## Ga2GeS [#122]
HSE results
total spin moment per formula unit: 0.00 μB

## Co2Ge2MnRu [#164]
DFT-LDA results
remark: another spin order may be lower
total magnetic moment per formula unit: 5.03 μB

## Co2Na7O6 [#15]
rev-vdW-DF2 results
remark: in its own antiferromagnetic order
total spin moment: 0.00 μB per formula unit

## SrCaFeN2 [C2/m]
PBEsol0 results
total spin moment: 0.00 μB/formula unit

## A15 Mo3Sn
r²SCAN results
magnetic moment per formula unit: 0.00 μB

## F6LiMg2Na [#71]
r²SCAN results
total magnetic moment: 0.00 μB/formula unit

## WRh2Co [Ama2]
HISS results
remark: another spin order may be lower
total spin moment per formula unit: 1.62 μB

## ZnTiV2N2 [P63/mmc]
r²SCAN results
magnetic moment: 0.00 μB per formula unit

## F8HgLiPd2 [#12]
r²SCAN results
net magnetic moment: 0.00 μB per formula unit

## Ca7Fe2O10 [#2]
r2SCAN+U results
total magnetic moment: 0.00 μB/formula unit

## Co8Ti [#139]
GGA-PBEsol results
magnetic moment: 10.32 μB/formula unit

## Ba2Cu2O5 [Pna21]
r2SCAN+U+rVV10 results
total spin moment: 0.00 μB per formula unit

## K2STe2 [#9]
r2SCAN+rVV10 results
total spin moment per formula unit: 0.00 μB

## InMn6Mo3Ti2 [#71]
r²SCAN results
magnetic moment per formula unit: 11.49 μB

## ZrGe [Pnma]
r2SCAN+rVV10 results
net moment per formula unit: 0.00 μB

## RbZr4TaO2N4 [P-6m2]
r²SCAN results
net moment per formula unit: 0.00 μB

## IrMn2Pd [#123]
LDA (VWN) results
magnetic moment: 0.00 μB per formula unit

## AlCoO4 [#65]
HSE results
remark: another spin order may be lower
total magnetic moment: 2.00 μB per formula unit

## Br2I4Rb2Re [#12]
r2SCAN+rVV10 results
total magnetic moment: 0.00 μB/formula unit

## Fe4Ni [#12]
revPBE results
remark: other calculations of this phase find no net moment
magnetic moment per formula unit: 10.57 μB

## Cu3Mg4Sb4 [#215]
r²SCAN results
total spin moment per formula unit: 0.00 μB

## Co2GaY3 [#123]
r²SCAN results
net moment per formula unit: 0.00 μB

## Gd2SbO2 [I4/mmm]
GGA-PBEsol results
remark: other calculations of this phase find no net moment
net moment: 13.9 μB/formula unit

## CsSb2Zn [#129]
GGA-PBE results
total magnetic moment per formula unit: 0.00 μB